First-principles data

hexagonal Y₃NiZn₃Si₂ (space group No. 189) by r2SCAN => unit cell volume (9 atoms) 166.4 Å³
trigonal K₂PuCl₆ (space group No. 164) by HSE06 => volume of the unit cell (Z = 1) 277.3 Å³
antiperovskite La3AlN (space group Pm-3m) by r²SCAN+rVV10 => conventional cell volume (5 atoms) 131.3 Å³, volume per atom 26.26 Å³
cubic Se (space group No. 221) by PBEsol => unit cell volume (1 atom) 21.62 Å³
cubic TiV₄Cr (space group No. 216) by HSEsol => unit-cell volume 316.0 Å³, number of atoms in the cell 24
rhombohedral Ba₂BiTaO₆ (space group No. 148) by PBEsol => cell volume (hexagonal axes) 466.3 Å³, number of atoms in the cell 30
monoclinic Mo₂Sn₂Se₇S (space group No. 6) by rev-vdW-DF2 => volume of the conventional unit cell (12 atoms) 278.1 Å³
hexagonal MgCo₆P₄ (space group No. 187) by PBE => cell volume (Z = 1) 125.3 Å³
hexagonal PdCo (space group No. 187) by PBE => unit cell volume 26.77 Å³, number of formula units Z 1
orthorhombic BeZr₂O₂N₂ (space group No. 18) by r2SCAN => unit-cell volume 166.5 Å³, number of formula units Z 2
monoclinic Ba₃Fe₄MoO₁₂ (space group No. 5) by r²SCAN+U => unit cell volume 668.8 Å³, number of atoms in the cell 40, volume per atom 16.72 Å³
monoclinic NaYI₄ (space group No. 13) by r2SCAN => volume of the conventional unit cell (12 atoms) 503.9 Å³
BaSrZrPdO6 (space group F-43m) by r2SCAN => unit cell volume (Z = 4) 535.4 Å³
triclinic C₆H₁₄N₂Te₁₀ (space group No. 2) by rVV10 => cell volume V (32 atoms) 572.9 Å³
CaTiF6 (space group Fm-3m) by LDA (remark: doubtful: the cell's symmetry or starting geometry may have kept it from a lower structure) => unit cell volume 533.1 Å³, number of formula units Z 4, volume per atom 16.66 Å³
MnP-type PtGe by PBEsol => unit cell volume 129.4 Å³, number of formula units Z 4
orthorhombic TiSiO₄ (space group No. 46) by MACE-MPA-0 (machine-learned potential) => conventional cell volume (24 atoms) 554.7 Å³
rhombohedral LiInNCl (space group No. 160) by PBE+D3(BJ) => cell volume V (hexagonal axes, Z = 3) 185.0 Å³
chalcopyrite CuBSe₂ (space group No. 122) by r2SCAN => unit cell volume (Z = 4) 270.2 Å³, volume per atom 16.89 Å³
hexagonal Ce₃Al by optB86b-vdW => unit cell volume 199.7 Å³, number of atoms in the cell 8, volume per atom 24.96 Å³
orthorhombic W₁₅MoRh₄₈ (space group No. 42) by r2SCAN => volume of the unit cell 3594 Å³, number of formula units Z 4
tetragonal Sc₁₆Ge₁₁Te (space group No. 81) by r2SCAN => cell volume (Z = 1) 570.4 Å³
rhombohedral In₄GaSb₂As₃ (space group No. 160) by PET-MAD-S 1.6 (machine-learned potential) => unit cell volume (hexagonal axes, 30 atoms) 895.8 Å³
rock-salt ScN (space group Fm-3m) by LDA => unit-cell volume 87.25 Å³, number of formula units Z 4